Cd2ZnTe3 [Cc, no. 9], Na atom occupying a Cd lattice site (NaCd) by a hydrogen-like model (on r2SCAN+rVV10's band mass) (remark: a hydrogen-like estimate) → deepest defect level measured from the nearest band edge 0.05 eV, dopant acceptor ionization energy E_A − E_V 0.05 eV
Ag2MgSnSe4 [I-42m, no. 121], H interstitial (H_{i}) by r2SCAN+rVV10, against HSE06's band edges → deepest defect level measured from the nearest band edge 0.06 eV, depth of the donor charge transition level from the CBM 0.06 eV, acceptor energy level E_A measured from the top of the valence band 0.96 eV, H⁺ interstitial formation energy at the valence band edge 0.77 eV
Sr3Ge2Se7 [P21/c], Na on Sr's site by r2SCAN+rVV10, against HSE06's band edges → deepest defect level measured from the nearest band edge 0.62 eV, depth of the donor charge transition level from the CBM 2.06 eV, acceptor energy level E_A measured from the top of the valence band 0.62 eV
Sr3In2P4 [Pnnm], interstitial H by r2SCAN+rVV10, against HSE06's band edges → deepest defect level measured from the nearest band edge 0.29 eV, depth of the donor charge transition level from the CBM 0.29 eV, acceptor energy level E_A measured from the top of the valence band 1.04 eV, H⁺ interstitial formation energy at the valence band edge 0.37 eV
Ag2SnSe3 [Cc, no. 9], H interstitial (H_{i}) by a hydrogen-like model (on r2SCAN+rVV10's band mass) (remark: a hydrogen-like estimate) → deepest defect level measured from the nearest band edge 0.01 eV, depth of the donor charge transition level from the CBM 0.01 eV
tetragonal BaTiO3 [P4mm], Zn on Ti's site by r2SCAN, against HSE06's band edges → deepest defect level measured from the nearest band edge 0.40 eV